PBEsol+D3 gives Ag2GaBTe4 (space group I-4) a mean electron effective mass of 0.09 m_e.

r2SCAN+rVV10 gives C13H13NO2 (space group Cc, #9) a mean electron effective mass of 10.00 m_e.

DFT-r2SCAN gives GaPO4 (space group I-4, #82) a mean electron effective mass of 0.56 m_e.

r2SCAN+rVV10 gives W2Ta2O11 (space group R-3m, #166) a mean electron effective mass of 0.86 m_e.

PBEsol+U predicts that Cd2Zn2SeTe3 (space group R3m, #160) (superlattice with a 2 + 2 repeat) has a mean electron effective mass of 0.07 m_e.

rev-vdW-DF2 gives Al2RaBr6 (space group R3, #146) a mean electron effective mass of 1.49 m_e.

DFT-r2SCAN predicts that Cs2CuF8 (space group C2/m) has a mean electron effective mass of 3.70 m_e.

DFT-r2SCAN predicts that Ag3GeF7 (space group R3m, #160) (-3% uniaxial strain parallel to [11-20]) has a mean electron effective mass of 0.47 m_e.